DFT results

Ca4SiP4 (P-43n) | the Wannier-Mott model (on r²SCAN's masses and permittivity) | Wannier–Mott exciton Rydberg energy Ry* 0.065 eV | exciton Bohr radius (Wannier-Mott model) 14.1 Å